Computed values

Compound	Space group	Theory	Refractive index at 589 nm (across c)	Refractive index at 589 nm (along c)
CaAlGeF	P4/nmm	r2SCAN shifted to the HSE06 gap	4.14	3.26